First-principles data

Crystal & Symmetry & System & Theory & Remark & Result \\
\hline
HfZr$_{2}$O & Cmmm, orthorhombic & at the lattice parameters of HfTi$_{2}$O & HSE & - & N(E) within ~0.2 eV of E$_{F}$ 0.294 states/eV per atom; avg. Fermi velocity v$_{F}$ 5.825 10⁵ m/s \\
CuMg$_{30}$TiO$_{32}$ & P4/mmm, tetragonal & - & r2SCAN+U & - & E_above_hull 46 meV atom⁻¹; volumetric mass density 3.74 g cm⁻³ \\
WTe2I & Pmmn & - & r2SCAN+rVV10 & - & average volume of tungsten atoms by Bader partitioning 16.1 Å^3; average volume of tellurium atoms by Bader partitioning 31.4 Å^3; average volume of iodine atoms by Bader partitioning 40.1 Å^3 \\
AuSbAs & P2$_{1}$3, cubic & - & r²SCAN & - & modulus of elasticity in shear 32.1 GPa; Young modulus 86.2 GPa; Poisson ratio 0.34; volumetric mass density 9.55 g cm⁻³; inverse volume compressibility 90.1 GPa; universal anisotropy index A^U 0.21 \\
Ba2WO3F4 & Cc & - & r2SCAN shifted to the HSE06 gap & - & energy at which direct absorption first reaches 1 per micrometre 5.32 eV; calculated blueshift of the absorption onset from the bandgap 0.00 eV; energy at which direct absorption first reaches 10 per micrometre 5.65 eV; optical absorption coefficient for vertical transitions at a wavelength of 589 nm 0.00 per μm; ideal solar cell efficiency η (thickness L = 0.5 μm, direct absorption) 0.0 % \\
Sr$_{2}$LaTaN$_{4}$ & Pmn2$_{1}$, orthorhombic & - & r²SCAN & - & Sr-projected ⟨ω$_{ph}$⟩ 144 1/cm; La-projected ⟨ω$_{ph}$⟩ 126 1/cm; Ta-projected ⟨ω$_{ph}$⟩ 178 1/cm; N-projected ⟨ω$_{ph}$⟩ 450 1/cm \\
Mn5NiPd6 & Immm & - & r²SCAN & - & density of states at the Fermi level 0.39 per eV per atom \\
Zn$_{3}$BeS$_{4}$ & R3m, rhombohedral & evaluated at temperature T = 300 K & r²SCAN & - & upper cut-off frequency enclosing 50% of the integrated spectral thermal conductivity κ(ω) 55 1/cm; upper cut-off frequency enclosing 90% of the integrated spectral thermal conductivity κ(ω) 126 1/cm \\
AuSb & Cmcm, orthorhombic & - & r2SCAN+rVV10 & - & unscreened intraband plasma energy 6.84 eV; lowest bare plasma energy over all polarisations 4.38 eV; lowest plasmon excitation energy 11.07 eV; negative of the ratio of the real to the imaginary part of the permittivity at 633 nm 0.73; opaque-surface solar absorptance α$_{sol}$ 30 % \\
BaAlSi$_{5}$O$_{2}$N$_{7}$ & P1, triclinic & - & r²SCAN & signs depend on the cell's orientation & piezoelectric stress coefficient e$_{11}$ 0.83 C/m2; piezoelectric stress coefficient e$_{12}$ -0.01 C/m2; piezoelectric stress coefficient e$_{13}$ 0.25 C/m2; piezoelectric stress coefficient e$_{14}$ -0.77 C/m2; piezoelectric stress coefficient e$_{15}$ -0.02 C/m2; piezoelectric stress coefficient e$_{16}$ -0.05 C/m2 \\
Zn5Se4S & R3m & Se on Zn's site, site 3a at 0 0 0.6 & r2SCAN with HSE06 band edges & - & (2+/+) thermodynamic transition level above the valence band edge 0.20 eV; (2+/+) thermodynamic transition level below the conduction band edge 2.25 eV; (+/0) thermodynamic transition level above the valence band edge 0.60 eV; (+/0) thermodynamic transition level below the conduction band edge 1.85 eV; (0/2-) thermodynamic transition level above the valence band edge 1.79 eV; (0/2-) thermodynamic transition level below the conduction band edge 0.66 eV \\
RbKAgP & P2$_{1}$/m, monoclinic & - & HSE & - & volume 30.3 Å^3/atom \\